Compound; Method; Axial ZFS parameter [MHz]; Rhombic zero-field splitting [MHz]; Contact hyperfine parameter a for ¹³C on site C1 [MHz]; Anisotropic hyperfine constant b of ¹³C at C1 [MHz]
NV⁻ in 3C-SiC (back-site C); PBE (216 sites); 965.5; 201; 51.7; 28.7